r²SCAN predicts that orthorhombic TaPd2 [#71] has a crystal density of 14.03 g/cm^3, a formation energy with respect to competing phases of -11 meV per atom, a cohesive energy Ec of 5.84 eV atom⁻¹ and a Fermi-level density of states of 0.57 per eV per atom.

r²SCAN predicts that trigonal Pd3Sn7Sb2 [#164] has a shear modulus of 20 GPa and a modulus of elasticity in tension of 56 GPa.

HSE06 predicts that cubic Rb2NbBr6Cl [#227] has a computed Eg^dir of 2.46 eV.

r²SCAN predicts that rhombohedral InBP2 [#166] (remark: doubtful) has a product of resistivity and electron mean free path along the c direction of 6.981 10⁻¹⁶ Ω m².

r2SCAN, of the electrons alone, at long wavelengths gives hexagonal WPo3O9 [#173] a birefringence δ of 0.071 and a refractive index of 2.584.

LDA predicts that rhombohedral In4TeSe2S [#160] has a lowest ω_opt(Γ) (< 0 if imaginary) of 22.13 cm^-1.

linear response in PBEsol gives cubic CuBe2 [#227] an electron-phonon coupling constant λ of 0.17.

r²SCAN gives orthorhombic K2CrAs2 [#63] a volume per atom of 28.8 Å³/atom.

PBEsol gives trigonal SrMg2As2 [#164] a static refractive index n(0) averaged over directions of 2.988.

r²SCAN predicts that trigonal SrLuTcH6 [#156] has a volume per atom of 11.4 Å³/atom.

PBE gives tetragonal Sn2ZrHfO6 [#123] (remark: doubtful) a harmonic mean of the directional hole effective masses of 0.415 m0.

r²SCAN predicts that monoclinic NaW2N2F7 [#8] has a net spin moment of 0.00 μB per atom.